Simulation summary

With r2SCAN with HSE06 band edges, we obtain for Se on P's site in CaP in P-62m (site 4h at 1/3 2/3 0.2, in the growth that favours it most) (remark: further charges may be stable) a formation energy E$_{f}$ of the defect with charge +1 for a Fermi level at the top of the valence band of 1.46 eV, a formation energy E$_{f}$ of the defect with charge 0 for a Fermi level at the top of the valence band of 1.32 eV and a formation energy E$_{f}$ of the defect with charge -1 for a Fermi level at the top of the valence band of 1.52 eV.

Calculations on Sr$_{6}$In$_{2}$O in Fm$\bar{3}$m with r2SCAN yield a second-order elastic constant C$_{11}$ of 30.5 GPa, a second-order elastic constant C$_{12}$ of 26.7 GPa and a second-order elastic constant C$_{44}$ of 25.1 GPa.

Calculations on RuPdZnGa in F-43m with MACE-MPA-0 (machine-learned potential) yield a lowest zone-center optical phonon frequency (negative if imaginary) of 151.2 cm^-1.

Calculations on BaPt$_{2}$S$_{3}$ in P4$_{1}$2$_{1}$2 with r2SCAN (remark: no self-trapped carrier was found) yield an E$_{ST}$ (hole) of 0.00 eV.